Calculated properties

1. Ag2MgS2 in P21/c, monoclinic: vdW-DF formation energy -0.6 eV per atom
2. Cs2OsBr6 in Fm-3m: r2SCAN+rVV10 formation energy -1.1 eV per atom
3. TiNi4Pt in F-43m, cubic: r²SCAN formation energy -0.4 eV per atom
4. AgInSn in Amm2, orthorhombic: PBEsol formation energy 0.0 eV per atom
5. CuSbSe in C2/m, monoclinic: r2SCAN+rVV10 formation energy 0.0 eV per atom
6. chalcopyrite silver aluminum ditelluride: HSE06+D3 formation energy -0.4 eV per atom
7. RhIrNi2Al4 in Pmm2, orthorhombic: TPSS (remark: doubtful: it includes the strain energy of another functional's geometry) formation energy -0.8 eV per atom
8. K2PdSb2 in Cmcm, orthorhombic: r2SCAN+rVV10 formation energy -0.6 eV per atom
9. Na3MnCr2Te6 in C2/m, monoclinic: r2SCAN+rVV10 formation energy -0.7 eV per atom
10. Sn2GeTe3 in P-3m1, trigonal: r2SCAN+rVV10 formation energy -0.2 eV per atom
11. Sr3Nb4O12 in Im-3, cubic: r²SCAN formation energy -3.1 eV per atom
12. Cu2Se3 in P-3m1: r2SCAN+rVV10 formation energy -0.1 eV per atom
13. Li2MnGeO4 in Pmn21, orthorhombic: r2SCAN+U formation energy -2.2 eV per atom
14. C8H20I4N2O2Pb in C2/c, monoclinic: r2SCAN+rVV10 formation energy -0.3 eV per atom
15. Ba5YS6 in C2/m, monoclinic: r2SCAN+rVV10 formation energy -2.4 eV per atom
16. Hf4PtPd in P4/mmm, tetragonal: HSE06 (remark: doubtful: it includes the strain energy of another functional's geometry) formation energy -0.7 eV per atom
17. EuPaI6 in C2/c, monoclinic: r2SCAN+rVV10 formation energy -1.4 eV per atom
18. InGa3Sb3As in R3m, rhombohedral: PET-OMAD-S (machine-learned potential) formation energy -0.1 eV per atom
19. Sr4Sb2O in Pnma, orthorhombic: r²SCAN formation energy -1.8 eV per atom
20. LaMn2Sn2 in I4/mmm, tetragonal: SCAN+rVV10 (remark: doubtful: it includes the strain energy of another functional's geometry) formation energy -0.5 eV per atom
21. Ni5S4 in I-42m: r²SCAN formation energy -0.4 eV per atom
22. Rb2SrBeH6 in P21, monoclinic: r²SCAN formation energy -0.4 eV per atom
23. NaBeAs in P-6m2, hexagonal: RPA@r2SCAN formation energy -0.5 eV per atom
24. LiCa2CuSeS2 in R3m, rhombohedral: r²SCAN formation energy -1.7 eV per atom